r2SCAN+rVV10 gives a NiSi₂ (111) contact to PdSe₂ monolayer (remark: the sheet didn't stay whole) an unrelaxed W_sep of 1.59 J m⁻², a monolayer–substrate separation of 2.17 Å, a WF of the contact of 4.67 eV and a change in vacuum level upon adsorption of the 2D material of 0.453 eV.
r2SCAN+rVV10 predicts that an Ag (100) contact to MoS₂ monolayer has an unrelaxed W_sep of 0.772 J m⁻², a monolayer–substrate separation of 2.602 Å and a WF of the contact of 4.360 eV.
r2SCAN+rVV10 predicts that a TaS₂ contact to TiS₃ monolayer has an unrelaxed W_sep of 0.304 J m⁻², a monolayer–substrate separation of 3.28 Å, a WF of the contact of 6.10 eV and a change in vacuum level upon adsorption of the 2D material of -0.467 eV.
r2SCAN+rVV10 predicts that an Ag (111) contact to PdS₂ monolayer has an unrelaxed W_sep of 0.759 J m⁻², a monolayer–substrate separation of 2.498 Å, a WF of the contact of 4.602 eV and a change in vacuum level upon adsorption of the 2D material of -0.149 eV.
r2SCAN+rVV10 gives an As (011̄2) contact to ZrS₂ monolayer an unrelaxed W_sep of 0.350 J m⁻², a monolayer–substrate separation of 3.253 Å and a WF of the contact of 4.654 eV.
r2SCAN+rVV10 gives monolayer PtSe2 on AuAl2(111) an unrelaxed W_sep of 0.916 J m⁻², a monolayer–substrate separation of 2.345 Å and a WF of the contact of 4.504 eV.
r2SCAN+rVV10 gives an Au (111) contact to WSSe monolayer (Se side down) an unrelaxed W_sep of 0.603 J m⁻², a monolayer–substrate separation of 2.97 Å, a WF of the contact of 5.25 eV and a change in vacuum level upon adsorption of the 2D material of -0.131 eV.
r2SCAN+rVV10 gives a Zn (0001) contact to PtTe₂ monolayer an unrelaxed W_sep of 0.611 J m⁻², a monolayer–substrate separation of 3.02 Å, a WF of the contact of 4.30 eV and a change in vacuum level upon adsorption of the 2D material of 0.151 eV.
r2SCAN+rVV10 gives a VSe₂ contact to Sb₂Te₃ monolayer an unrelaxed W_sep of 0.290 J m⁻², a monolayer–substrate separation of 3.42 Å, a WF of the contact of 5.227 eV and a change in vacuum level upon adsorption of the 2D material of -0.366 eV.
r2SCAN+rVV10 gives a Ti₃C₂Cl₂ contact to BiOBr monolayer an unrelaxed W_sep of 0.229 J m⁻², a monolayer–substrate separation of 3.286 Å, a WF of the contact of 4.523 eV and a change in vacuum level upon adsorption of the 2D material of 0.167 eV.
r2SCAN+rVV10 gives an Ag (110) contact to WSe₂ monolayer an unrelaxed W_sep of 0.703 J m⁻², a monolayer–substrate separation of 2.63 Å and a WF of the contact of 4.12 eV.
r2SCAN+rVV10 predicts that monolayer TiS3 on NbSe2 has an unrelaxed W_sep of 0.299 J m⁻², a monolayer–substrate separation of 3.351 Å, a WF of the contact of 5.790 eV and a change in vacuum level upon adsorption of the 2D material of -0.211 eV.
r2SCAN+rVV10 gives a PdTe₂ contact to MoSSe monolayer (Se side down) an unrelaxed W_sep of 0.290 J m⁻², a monolayer–substrate separation of 3.489 Å, a WF of the contact of 4.800 eV and a change in vacuum level upon adsorption of the 2D material of 0.660 eV.
r2SCAN+rVV10 gives a TaC (100) contact to MoS₂ monolayer an unrelaxed W_sep of 0.825 J m⁻², a monolayer–substrate separation of 2.917 Å, a WF of the contact of 3.657 eV and a change in vacuum level upon adsorption of the 2D material of 0.774 eV.
r2SCAN+rVV10 predicts that a Ru (101̄1) contact to α-In₂Se₃ monolayer (tetrahedral In down) (remark: the sheet didn't stay whole) has an unrelaxed W_sep of 3.507 J m⁻², a monolayer–substrate separation of 1.917 Å, a WF of the contact of 5.119 eV and a change in vacuum level upon adsorption of the 2D material of 0.233 eV.
r2SCAN+rVV10 predicts that a Bi (011̄2) contact to TiS₃ monolayer has an unrelaxed W_sep of 0.388 J m⁻², a monolayer–substrate separation of 3.375 Å, a WF of the contact of 4.168 eV and a change in vacuum level upon adsorption of the 2D material of 0.812 eV.